First-principles data

Q: What does r²SCAN+rVV10 give for Sr4GeSe5 in I4?
A: The stiffness coefficient c16 is -12.0 GPa.

Q: What does r2SCAN give for InGaF6 in R-3?
A: The stiffness coefficient c11 is 63.4 GPa, the stiffness coefficient c12 is -13.3 GPa, the stiffness coefficient c13 is 29.5 GPa, the stiffness coefficient c33 is 101 GPa, the stiffness coefficient c44 is 55.6 GPa and the stiffness coefficient c14 is -25.7 GPa.

Task: estimate the r²SCAN+rVV10 result for La2AsS in P4/mmm.
Answer: stiffness coefficient c11 136 GPa, stiffness coefficient c12 75.8 GPa, stiffness coefficient c13 24.0 GPa, stiffness coefficient c33 194 GPa, stiffness coefficient c44 30.1 GPa and stiffness coefficient c66 82.0 GPa

Task: estimate the r2SCAN result for InTa3S6 in P63/mcm.
Answer: stiffness coefficient c11 163 GPa, stiffness coefficient c12 45.1 GPa, stiffness coefficient c13 1.2 GPa, stiffness coefficient c33 27.7 GPa and stiffness coefficient c44 10.2 GPa

Q: What does r²SCAN+rVV10 give for DyCo(CN)6·4H2O in Cmcm?
A: The stiffness coefficient c44 is 25.3 GPa, the stiffness coefficient c55 is 16.1 GPa and the stiffness coefficient c66 is 11.5 GPa.

Q: What does r²SCAN+rVV10 give for Rb2MnS2 in Ibam?
A: The stiffness coefficient c44 is 3.9 GPa, the stiffness coefficient c55 is 14.5 GPa and the stiffness coefficient c66 is 6.3 GPa.

Q: What does r2SCAN give for OsO2 in P42/mnm?
A: The stiffness coefficient c11 is 346 GPa, the stiffness coefficient c12 is 297 GPa, the stiffness coefficient c13 is 223 GPa, the stiffness coefficient c33 is 690 GPa, the stiffness coefficient c44 is 116 GPa and the stiffness coefficient c66 is 272 GPa.

Task: estimate the r2SCAN result for Ti4Co2Al5 in P2/m.
Answer: stiffness coefficient c11 244 GPa, stiffness coefficient c12 58.4 GPa, stiffness coefficient c13 72.2 GPa, stiffness coefficient c22 222 GPa, stiffness coefficient c23 76.9 GPa and stiffness coefficient c33 244 GPa

Q: What does r²SCAN+rVV10 give for C7H11N3O2S in P-1?
A: The stiffness coefficient c11 is 66.1 GPa, the stiffness coefficient c12 is 4.8 GPa, the stiffness coefficient c13 is 7.5 GPa, the stiffness coefficient c22 is 23.1 GPa, the stiffness coefficient c23 is 6.5 GPa and the stiffness coefficient c33 is 35.9 GPa.

Task: estimate the r2SCAN result for ZnMo2O7 in P21.
Answer: stiffness coefficient c11 30.0 GPa, stiffness coefficient c12 -5.3 GPa, stiffness coefficient c13 0.4 GPa, stiffness coefficient c22 10.9 GPa, stiffness coefficient c23 3.5 GPa and stiffness coefficient c33 39.1 GPa

Q: What does r2SCAN give for PdAg2Zn9 in P-1?
A: The stiffness coefficient c11 is 172 GPa, the stiffness coefficient c12 is 81.1 GPa, the stiffness coefficient c13 is 70.9 GPa, the stiffness coefficient c22 is 152 GPa, the stiffness coefficient c23 is 84.6 GPa and the stiffness coefficient c33 is 185 GPa.

Task: estimate the r²SCAN+U result for WO(PO4) in C2/c.
Answer: stiffness coefficient c44 38.3 GPa, stiffness coefficient c55 155 GPa, stiffness coefficient c66 42.4 GPa, stiffness coefficient c15 75.5 GPa, stiffness coefficient c25 -3.3 GPa and stiffness coefficient c35 -62.3 GPa

Task: estimate the r2SCAN result for Sc2Rh2In in Immm.
Answer: stiffness coefficient c11 195 GPa, stiffness coefficient c12 109 GPa, stiffness coefficient c13 93.7 GPa, stiffness coefficient c22 246 GPa, stiffness coefficient c23 64.3 GPa and stiffness coefficient c33 164 GPa

Q: What does r2SCAN give for BaSr3Sn2 in Pmc21?
A: The stiffness coefficient c44 is 15.5 GPa, the stiffness coefficient c55 is 22.3 GPa and the stiffness coefficient c66 is 15.9 GPa.

Q: What does r²SCAN+U give for FeSnF4 in P-1?
A: The stiffness coefficient c44 is 25.0 GPa, the stiffness coefficient c55 is 20.4 GPa, the stiffness coefficient c66 is 29.3 GPa, the stiffness coefficient c14 is 1.2 GPa, the stiffness coefficient c15 is 12.8 GPa and the stiffness coefficient c16 is -7.0 GPa.

Task: estimate the r²SCAN+rVV10 result for C7H10B2O5 in P-1.
Answer: stiffness coefficient c24 6.8 GPa, stiffness coefficient c25 2.8 GPa, stiffness coefficient c26 2.1 GPa, stiffness coefficient c34 9.2 GPa, stiffness coefficient c35 11.3 GPa and stiffness coefficient c36 6.0 GPa

Task: estimate the r2SCAN result for Y3Rh2 in R-3.
Answer: stiffness coefficient c15 0.3 GPa

Q: What does r2SCAN give for PbIn2S4 in Pnma?
A: The stiffness coefficient c44 is 36.1 GPa, the stiffness coefficient c55 is 30.9 GPa and the stiffness coefficient c66 is 26.5 GPa.

Task: estimate the r2SCAN result for PtAg5 in Cm.
Answer: stiffness coefficient c44 33.0 GPa, stiffness coefficient c55 43.8 GPa, stiffness coefficient c66 29.3 GPa, stiffness coefficient c15 -13.8 GPa, stiffness coefficient c25 9.4 GPa and stiffness coefficient c35 6.8 GPa

Q: What does r2SCAN give for Tl6TeO12 in R-3?
A: The stiffness coefficient c11 is 201 GPa, the stiffness coefficient c12 is 118 GPa, the stiffness coefficient c13 is 105 GPa, the stiffness coefficient c33 is 178 GPa, the stiffness coefficient c44 is 50.0 GPa and the stiffness coefficient c14 is -10.1 GPa.

Q: What does r²SCAN+U give for CdVF6 in P-1?
A: The stiffness coefficient c24 is 13.6 GPa, the stiffness coefficient c25 is -10.5 GPa, the stiffness coefficient c26 is 1.7 GPa, the stiffness coefficient c34 is -1.0 GPa, the stiffness coefficient c35 is 0.1 GPa and the stiffness coefficient c36 is -0.3 GPa.

Q: What does r2SCAN give for Sc4CuZn2Ga in R-3m?
A: The stiffness coefficient c11 is 167 GPa, the stiffness coefficient c12 is 55.1 GPa, the stiffness coefficient c13 is 39.1 GPa, the stiffness coefficient c33 is 177 GPa, the stiffness coefficient c44 is 43.7 GPa and the stiffness coefficient c14 is -21.2 GPa.

Task: estimate the r2SCAN result for Ba2GeSi3O10 in P21.
Answer: stiffness coefficient c11 78.0 GPa, stiffness coefficient c12 38.7 GPa, stiffness coefficient c13 21.2 GPa, stiffness coefficient c22 100 GPa, stiffness coefficient c23 35.7 GPa and stiffness coefficient c33 137 GPa

Task: estimate the r²SCAN+rVV10 result for Sr2LaGaSe5 in Cmc21.
Answer: stiffness coefficient c11 96.5 GPa, stiffness coefficient c12 26.6 GPa, stiffness coefficient c13 29.8 GPa, stiffness coefficient c22 51.1 GPa, stiffness coefficient c23 35.7 GPa and stiffness coefficient c33 56.0 GPa